Computed values

compound & symmetry & method & result \\
\hline
Fr$_2$PI$_4$Br & I4mm, #107 & DFT-PBEsol & cell volume 728.5 Å³; number of formula units Z 2 \\
BaAg$_2$GeS$_4$ & I$\bar{4}$2m, #121 & r2SCAN+rVV10 & unit cell volume 371.4 Å³; number of formula units Z 2; volume per atom 23.21 Å³ \\
MgO & R3m, #160 & DFT-PBEsol & unit-cell volume (hexagonal axes, 18 atoms) 214.3 Å³ \\
CaCuP & P6$_3$/mmc, #194 & MS1 & volume of the conventional unit cell 112.0 Å³; number of atoms in the cell 6 \\
LiIrAl$_2$ & Fm$\bar{3}$m, #225 & DFT-PBE & unit-cell volume 220.5 Å³; number of atoms in the cell 16; volume per atom 13.78 Å³ \\
SnGeSeS & Pmc2$_1$, #26 & r2SCAN+rVV10 & cell volume (8 atoms) 191.9 Å³ \\
BaBi$_2$O$_4$ & C2/m, #12 & rVV10 & volume of the unit cell (28 atoms) 550.2 Å³; volume per atom 19.65 Å³ \\
Nb$_3$PdC & Cmcm, #63 & DFT-r2SCAN & cell volume V 303.0 Å³; number of formula units Z 4 \\
CaZn$_2$ & Imma, #74 & DFT-PBEsol & unit cell volume 241.8 Å³; number of formula units Z 4 \\
LuMo$_2$CN$_2$ & P6$_3$/mmc, #194 & DFT-r2SCAN & cell volume (Z = 2) 131.0 Å³ \\
Zn3WN4 & P-43m & DFT-r2SCAN & cell volume 96.88 Å³; number of formula units Z 1; volume per atom 12.11 Å³ \\
Mn$_3$Co$_3$S$_8$ & R$\bar{3}$m, #166 & DFT-PBE & cell volume V (hexagonal axes) 651.1 Å³; number of atoms in the cell 42; volume per atom 15.50 Å³ \\
Mn$_7$Ga$_2$O$_6$ & C2/m, #12 & PET-OMat-S (machine-learned potential) & conventional cell volume (30 atoms) 446.5 Å³ \\
Mg$_2$FeSbO$_6$ & R3, #146 & r2SCAN+U & volume of the conventional unit cell (hexagonal axes, Z = 3) 317.1 Å³; volume per atom 10.57 Å³ \\
Ge$_3$Si & P$\bar{6}$m2, #187 & GFN1-xTB (tight binding) & volume of the conventional unit cell (8 atoms) 189.7 Å³ \\
Na3CePa2Te6 & C2/m & r2SCAN+rVV10 & unit-cell volume (24 atoms) 774.0 Å³ \\